Mo₂Ti (I4/mmm, No. 139) by DFT (PBEsol) → S(298.15 K) 83.55 J/(mol K)
BeLiBO₃ (Cc, No. 9) by r2SCAN, harmonic → r2SCAN first phonon gap ω_top/ω_bottom (no gap = 1) 1, zero-point energy (r2SCAN) 114.6 meV/atom, r2SCAN phonon entropy Sph(298 K) 49.2 J/(mol K)
Sr2Ac6O11 (R-3m) by PET-MAD, harmonic (on a structure that the potential relaxed and DFT didn't) → MLIP ratio of the top to the bottom of the first phonon gap (1 if gapless) 1, MLIP zero-point energy E_ZPE 42.5 meV/atom, MLIP vibrational entropy S_vib at 298 K 555 J/(mol K), harmonic vibrational heat capacity at T = 298 K using a machine-learning force field (MLFF) 418 J/(mol K)
PbAuCa (F4̄3m, No. 216) by r2SCAN, harmonic, at constant volume → r²SCAN-calculated harmonic lattice heat capacity Cv at 298 K 72.9 J/(mol K)